DFT results

Calculations on Tl₃NbSe₄ (I4̄3m) with PET-OMat-S (machine-learned potential) yield a cell volume (16 atoms) of 522.5 Å³.

Calculations on BaMoSe₄ (I4₁/a) with HSE06 yield a volume of the conventional unit cell (24 atoms) of 779.1 Å³.

With EAM (force field), we obtain for Fe3CoPdNi (P3m1) a unit-cell volume of 72.12 Å³, a number of atoms in the cell of 6 and a volume per atom of 12.02 Å³.

Calculations on CrCoSi (Pnma) with PBE yield a cell volume (Z = 4) of 142.8 Å³.

With PET-MAD-S 1.6 (machine-learned potential), we obtain for Pd₂AuSn₄ (C2/m) a unit cell volume of 308.8 Å³ and a number of formula units Z of 2.

Calculations on Br (Cmce) with r²SCAN+rVV10 yield a cell volume V of 244.1 Å³ and a number of atoms in the cell of 8.

Calculations on Fe₁₁CoB₄ (Pm) with PET-OMat-S (machine-learned potential) yield a unit cell volume of 155.6 Å³ and a number of atoms in the cell of 16.

Calculations on BiInS₃ (P2₁/m) with r²SCAN+rVV10 yield a unit cell volume (10 atoms) of 248.4 Å³.

Calculations on BiCuI₄ (Imma) with HSE06 yield a cell volume of 1122 Å³ and a number of atoms in the cell of 24.

With r²SCAN+rVV10, we obtain for Sb₃AsS₆ (Pmc2₁) a unit cell volume (Z = 2) of 480.2 Å³.

With rVV10, we obtain for L12 TaRh₃ a cell volume of 60.59 Å³ and a number of formula units Z of 1.

Calculations on Hg₅MnSe₂Te₄ (P3m1) with r²SCAN+rVV10 (remark: not the ground state) yield a volume of the conventional unit cell of 386.7 Å³ and a number of atoms in the cell of 12.

With PET-OMAD-S (machine-learned potential), we obtain for Si₃Ge₂Sn (P3m1) a conventional cell volume (6 atoms) of 137.9 Å³.

Calculations on Ta₅WSi₈ (Amm2) with PET-OMAD-S (machine-learned potential) yield a unit-cell volume of 413.6 Å³ and a number of formula units Z of 2.

Calculations on ordered Mg₀.₂₅Cd₀.₇₅Te (Pmm2) with PBEsol yield a unit cell volume (8 atoms) of 271.6 Å³.

Calculations on indium monobismuthide (P4/nmm) with PET-OMAD-S (machine-learned potential) yield a unit cell volume (Z = 2) of 116.1 Å³.

With r²SCAN, we obtain for ordered In₀.₄Al₀.₆Sb (R3m) a cell volume (hexagonal axes, 30 atoms) of 949.7 Å³.

With r²SCAN+D3(BJ), we obtain for Ti₂WS₂Se₄ (P3m1) a unit-cell volume of 190.1 Å³ and a number of atoms in the cell of 9.

With r²SCAN+rVV10, we obtain for monoclinic 1T'-tungsten(IV) telluride a cell volume of 317.8 Å³ and a number of atoms in the cell of 12.

Calculations on SrLa₅In₆ (Immm) with r²SCAN yield a unit-cell volume of 750.7 Å³ and a number of atoms in the cell of 24.

With r²SCAN+U, we obtain for Li₃Ni₅O₁₀ (C2/m) a volume of the unit cell (36 atoms) of 334.1 Å³.

With r²SCAN+rVV10, we obtain for BaRhPb (C2/m) a cell volume of 341.0 Å³ and a number of atoms in the cell of 12.

Calculations on Ni₇Ge (Pmm2) with PBEsol yield a unit-cell volume (Z = 1) of 85.62 Å³.

With PBEsol, we obtain for Ca₄H₇F (P4̄3m) a unit cell volume (12 atoms) of 155.4 Å³.

With PBE, we obtain for MgY2Te4 (P-6m2) a unit cell volume of 285.5 Å³, a number of formula units Z of 1 and a volume per atom of 40.79 Å³.

With LDA, we obtain for RuSi2 (P4/mmm) a unit cell volume of 41.94 Å³ and a number of atoms in the cell of 3.

With r²SCAN+D3(BJ), we obtain for HfZrTiVTe₈ (Cm) a unit cell volume (Z = 2) of 681.4 Å³ and a volume per atom of 28.39 Å³.

With r²SCAN, we obtain for MgFe₃P₂ (C2/m) a cell volume V (36 atoms) of 466.6 Å³.

With r²SCAN, we obtain for MgLa2Y (P4mm) a conventional cell volume (4 atoms) of 131.3 Å³.

Calculations on PtPd₆Cu (Fm3̄m) with WC yield a unit cell volume of 460.7 Å³ and a number of atoms in the cell of 32.

Calculations on GaAl₂BAs₄ (Pmm2) with r²SCAN yield a conventional cell volume (8 atoms) of 164.0 Å³.

With LDA, we obtain for MoCr₄ (I4/m) a unit cell volume of 117.2 Å³ and a number of atoms in the cell of 10.